triclinic Nb$_{4}$VO$_{12}$ in P1; r2SCAN+U; elastic stiffness constant C$_{11}$ 169 GPa; elastic stiffness constant C$_{12}$ 56.9 GPa; elastic stiffness constant C$_{13}$ 32.6 GPa; elastic stiffness constant C$_{22}$ 184 GPa; elastic stiffness constant C$_{23}$ 55.2 GPa; elastic stiffness constant C$_{33}$ 194 GPa